Simulation summary

| Compound | Symmetry | Functional | Remark | Result |
|---|---|---|---|---|
| Fe3TeO6 | R-3 | LAK | not the ground state | total magnetization 12.04 μB per formula unit |
| Cs3Au2Br | No. 63 | r2SCAN+rVV10 | - | net moment 0.00 μB/formula unit |
| cesium arsenide | No. 194 | r2SCAN+rVV10 | - | total spin moment per formula unit 0.00 μB |
| VRu | No. 129 | r2SCAN | - | net magnetic moment 0.00 μB per formula unit |
| SrLaCuGaO5 | No. 9 | r2SCAN+U | - | magnetic moment 0.00 μB per formula unit |
| LuPaAs2 | No. 129 | r2SCAN | the magnetic order is undecided | total magnetic moment per formula unit 0.00 μB |
| Ga16Sn7TcO32 | No. 8 | r2SCAN | the magnetic order is undecided | magnetic moment per formula unit 5.00 μB |
| Na2BiSbO6 | No. 146 | r2SCAN | - | total spin moment per formula unit 0.00 μB |
| CsFe2F5 | C2/c | r2SCAN | - | magnetic moment 0.00 μB/formula unit |
| Sc4ZrO | No. 166 | r2SCAN | - | net moment 0.00 μB/formula unit |
| Cu4Mn2SiGeS8 | No. 6 | HSEsol | another spin order may be lower | total magnetic moment 10.00 μB/formula unit |
| K2NpW3O12 | No. 166 | r2SCAN+U | - | magnetic moment 0.00 μB/formula unit |